{"compound": "BaPb3SbSe2Br", "space_group": "Immm", "method": "HSE06", "calculated energy band gap [eV]": 0.34}